Task: estimate the PBEsol result for Au₃BiSe₄ (C2/m) (fixed Ag₃BiSe₄ cell).
Answer: frequency of the lowest Γ-point optical mode (negative values denote imaginary frequencies) -83.38 cm⁻¹

Q: What does PBEsol give for BaMnZnF₆ (P312)?
A: The frequency of the lowest Γ-point optical mode (negative values denote imaginary frequencies) is 61.82 cm⁻¹.

Q: What does r²SCAN give for Al₆P₂AsSb₃ (P3m1)?
A: The frequency of the lowest Γ-point optical mode (negative values denote imaginary frequencies) is 39.18 cm⁻¹.

Q: What does SevenNet-l3i5 (machine-learned potential) give for ordered LuAs₀.₅Sb₀.₅ (R3̄m)?
A: The frequency of the lowest Γ-point optical mode (negative values denote imaginary frequencies) is 73.53 cm⁻¹.

Q: What does PBEsol give for Hg₂ZnSSe₂ (Imm2) (fixed Cd₂ZnSSe₂ cell)?
A: The frequency of the lowest Γ-point optical mode (negative values denote imaginary frequencies) is 21.10 cm⁻¹.

Task: estimate the r²SCAN result for InAl₂NP₂ (Imm2) (under 8 GPa pressure).
Answer: frequency of the lowest Γ-point optical mode (negative values denote imaginary frequencies) 131.1 cm⁻¹, directionally averaged lattice thermal conductivity κL at 300 K 36.22 W m⁻¹ K⁻¹ and isotopically pure lattice thermal conductivity κ_pure at 300 K, averaged over x, y and z 36.33 W m⁻¹ K⁻¹

Task: estimate the LDA result for Nb₂TaMo (Pmmm) (fixed Nb₂WMo cell).
Answer: frequency of the lowest Γ-point optical mode (negative values denote imaginary frequencies) 159.6 cm⁻¹

Q: What does PBEsol give for ordered MgS₀.₅Te₀.₅ (P3m1) (+2.25% (0001) biaxial strain, out-of-plane dimension fixed)?
A: The frequency of the lowest Γ-point optical mode (negative values denote imaginary frequencies) is 64.39 cm⁻¹.

Q: What does r²SCAN give for Zr5Ta (P-62m) (on the lattice of Ti5Ta)?
A: The frequency of the lowest Γ-point optical mode (negative values denote imaginary frequencies) is -66.61 cm⁻¹.

Q: What does PET-MAD-S 1.6 (machine-learned potential) give for MgCdSeTe (R3m)?
A: The frequency of the lowest Γ-point optical mode (negative values denote imaginary frequencies) is 44.61 cm⁻¹.

Q: What does GFN1-xTB (tight binding) give for ordered Ge₀.₈Sn₀.₂ (R3m)?
A: The frequency of the lowest Γ-point optical mode (negative values denote imaginary frequencies) is 28.46 cm⁻¹.

Q: What does r²SCAN give for TiWVC₃ (P3m1) (+1% (101̄0) biaxial strain, out-of-plane dimension fixed)?
A: The frequency of the lowest Γ-point optical mode (negative values denote imaginary frequencies) is 92.64 cm⁻¹.

Task: estimate the WC result for Sc₂S (P3̄m1) (+2.4% uniaxial deformation along [11̄00]).
Answer: frequency of the lowest Γ-point optical mode (negative values denote imaginary frequencies) 177.6 cm⁻¹

Task: estimate the SG4 result for LiSrP (P-6m2).
Answer: frequency of the lowest Γ-point optical mode (negative values denote imaginary frequencies) 130.9 cm⁻¹

Q: What does PBEsol give for MgZrAu₂Si₂ (P6̄m2)?
A: The frequency of the lowest Γ-point optical mode (negative values denote imaginary frequencies) is 82.44 cm⁻¹.

Q: What does HSE06 give for LaAl₂Si₂ (P3̄m1) (biaxially strained by +3% in the (0001) plane)?
A: The frequency of the lowest Γ-point optical mode (negative values denote imaginary frequencies) is 132.2 cm⁻¹.

Task: estimate the PBEsol result for ZrMo₂SiC₄ (P3m1) (biaxially strained by +0.5% in the (101̄0) plane).
Answer: frequency of the lowest Γ-point optical mode (negative values denote imaginary frequencies) 82.71 cm⁻¹

Task: estimate the PBEsol result for NbAu₅ (Cmmm) (-2.4% strain along the [001] axis, no transverse cell relaxation).
Answer: frequency of the lowest Γ-point optical mode (negative values denote imaginary frequencies) 62.16 cm⁻¹

Task: estimate the GAM result for NaAg₂Cl₃ (Immm).
Answer: frequency of the lowest Γ-point optical mode (negative values denote imaginary frequencies) -92.09 cm⁻¹, average high-frequency dielectric constant 3.192 and orientationally averaged refractive index in the long-wavelength limit 1.786

Q: What does SevenNet-0 (machine-learned potential) give for TiNH (F4̄3m)?
A: The frequency of the lowest Γ-point optical mode (negative values denote imaginary frequencies) is 335.4 cm⁻¹.

Task: estimate the r²SCAN result for AgCuPS₄ (I4̄) (biaxially strained by -1.5% in the (001) plane).
Answer: frequency of the lowest Γ-point optical mode (negative values denote imaginary frequencies) 49.10 cm⁻¹

Q: What does r²SCAN give for NbCr₂C₂ (R3̄m)?
A: The frequency of the lowest Γ-point optical mode (negative values denote imaginary frequencies) is 134.8 cm⁻¹.

Task: estimate the PBEsol result for AlBP₂ (P4̄m2).
Answer: frequency of the lowest Γ-point optical mode (negative values denote imaginary frequencies) 179.6 cm⁻¹, directionally averaged lattice thermal conductivity κL at 300 K 89.52 W m⁻¹ K⁻¹, basal-plane (⊥ c) lattice thermal conductivity at T = 300 K 96.60 W m⁻¹ K⁻¹, lattice thermal conductivity κL along c at 300 K 75.35 W m⁻¹ K⁻¹ and isotopically pure lattice thermal conductivity κ_pure at 300 K, averaged over x, y and z 90.80 W m⁻¹ K⁻¹

Task: estimate the PET-MAD-S 1.6 (machine-learned potential) result for Hg₂Mg₂Se₃Te (P4̄m2) (biaxially strained by +1.6% in the (100) plane).
Answer: frequency of the lowest Γ-point optical mode (negative values denote imaginary frequencies) 15.36 cm⁻¹